Calculated properties

Compound & Symmetry & System & Theory & Remark & Result \\
\hline
tetragonal La$_{4}$Ag$_{5}$Sb$_{7}$ (lanthanum silver antimonide) & #121 & - & r²SCAN+rVV10 & - & Im ε$_{inter}$ at ħω = 0.5 eV 17; Im ε$_{inter}$ at ħω = 0.75 eV 13; Im ε$_{inter}$ at ħω = 1 eV 16; Im ε$_{inter}$ at ħω = 1.25 eV 14; Im ε$_{inter}$ at ħω = 1.5 eV 17; Im ε$_{inter}$ at ħω = 2 eV 15 \\
monoclinic BaHfV$_{2}$O$_{8}$ (barium hafnium vanadium oxide) & #12 & (11$\bar{2}$) face & DFT-r2SCAN & - & surface energy γ 0.59 J m⁻² \\
Ba3Yb2O5Cl2 & I4/mmm & - & DFT-r2SCAN & - & net spin moment 0.00 μB per atom \\
InGaN2 & Pmc21 & Si on Ga's site & DD-RSH-CAM & further charges may be stable & (+/0) donor level above the valence band 1.71 eV; (+/0) donor level below the conduction band 0.01 eV \\
monoclinic CoGeS$_{4}$ & #3 & - & r²SCAN+rVV10 & - & theoretical bandgap 0.41 eV \\
monoclinic Ba$_{2}$P$_{7}$I & #11 & evaluated at temperature T = 300 K & r²SCAN+rVV10 & - & median free path of the heat carriers 19 nm; median v$_{g}$ (heat carriers) 1.8 km s⁻¹; median lifetime of heat-carrying phonons 10 ps \\
BaY2Se4 & Pnma & - & r²SCAN+rVV10 and r²SCAN & - & α$_{e}$ 1.53; polaron binding energy for electrons 42 meV; polaron effective mass m*$_{p}$ (electron) 0.67 m0; hole–LO-phonon Fröhlich coupling α$_{h}$ 1.97; polaronic binding energy of a hole 55 meV; hole polaron effective mass 1.3 m0 \\
monoclinic CsTl$_{2}$NpBr$_{6}$ (cesium thallium neptunium bromide) & #14 & - & r²SCAN+U & - & energy above the hull (EAH) 31 meV atom⁻¹; calculated density 5.10 g/cc \\